When a-SiAlLaON (20.7 at.% Si, 13.8 at.% Al, 6.1 at.% La, 36.3 at.% O and 23.2 at.% N) is calculated with r²SCAN+rVV10 (remark: a learned potential made the glass; this method failed its lab check; its conductivities tend to be low), the Allen-Feldman thermal conductivity at 300 K is 0.960 W/(m K) and the thermal diffusivity at 300 K is 0.457 mm²/s. When hole carriers in tetragonal Pt5AlP [No. 123] is calculated with r²SCAN + spin-orbit coupling (remark: The undoped crystal's own electrons and holes change the coefficient by 10 μV/K or more up to 10²⁰ per cm³ at 300 K, up to 10²¹ at 600 K and up to 10²¹ at 900 K, and the second set's often at heavier doping and lower temperature too. Those values, of which some even have their sign reversed, hang on the overlap, and on giving electrons and holes the same relaxation time. r2SCAN can close a real gap. HSE06 gives these bands no gap), the Seebeck coefficient at 600 K (doping 1e+18 per cm³) is -2 μV/K, the Seebeck coefficient at 600 K (doping 1e+19 per cm³) is -2 μV/K, the Seebeck coefficient at 600 K (doping 1e+20 per cm³) is -1 μV/K and the Seebeck coefficient at 600 K (doping 1e+21 per cm³) is 8 μV/K. We ran CHGNet 0.3.0 (machine-learned potential) on monoclinic AlVO4 [No. 13] and found that its lowest optical phonon at the zone centre (negative if imaginary) is 140.0 cm⁻¹. We ran r²SCAN+rVV10 on the (10-12) facet of trigonal La3Bi2Se [No. 164] and found that its surface energy is 0.65 J/m2. When the (11-1) facet of monoclinic AgBS2 [No. 15] (terminated by S over Ag, from the bulk band edges) is calculated with HSE, the surface ionization energy is 6.74 eV. We ran r²SCAN + spin-orbit coupling on holes in Sr4PdO6 [R-3c] and found that its Seebeck coefficient at 600 K (doping 1e+18 per cm³) is 731 μV/K, its Seebeck coefficient at 600 K (doping 1e+19 per cm³) is 533 μV/K, its Seebeck coefficient at 600 K (doping 1e+20 per cm³) is 338 μV/K and its Seebeck coefficient at 600 K (doping 1e+21 per cm³) is 164 μV/K. When ceria (CeO2) [Fm-3m] (+1.5% biaxial strain in the (111) plane) is calculated with HSE, the lowest optical phonon at the zone centre (negative if imaginary) is 255.3 cm⁻¹. We ran r²SCAN+rVV10 on monoclinic CuInSe2 [No. 12] and found that its density is 5.94 g/cm³, its energy above competing phases is 77 meV/atom, its cohesive energy is 3.51 eV/atom and its states at Fermi level is 0.03 per eV per atom. As measured, CuInSe2 (I-42d) has a density of 5.75 g/cm³ and a cohesive energy of 3.239 eV per atom (mass spectrometry). We ran r²SCAN on monoclinic CuScW2O8 [No. 15] and found that its quadrupole coupling size (Sc) is 10.5 MHz, its highest NQR line (Sc) is 2.19 MHz, its field gradient Vzz (W) is 18.7 ×10²¹ V/m² and its field gradient's asymmetry (W) is 0.37. When tetragonal barium titanate (110) on a trigonal silicon nitride (10-10) substrate is calculated with r²SCAN+rVV10, the work of separation is 2.75 J/m², the shortest distance across is 1.67 Å and the interface dipole is -3.22 eV. We ran GGA-PBEsol on La3SmNi4 [P3m1] and found that its PBEsol gap of the bands other than f, at the valence in the Hubbard-I limit is 0.0 eV. We ran WC on NiPtAl2 [P4/mmm] and found that its density of states within about 0.2 eV of the Fermi level is 0.417 states/eV per atom and its mean Fermi velocity is 6.628 10⁵ m/s.